crystal; space group; system; functional; remark; result
4H-SnS2; P63mc; self-trapped electron; r2SCAN+rVV10; no self-trapped carrier was found; EST 0.00 eV
Pb2Zn5S7; R3m; -; HISS; -; effective mass of electrons 1.04 m₀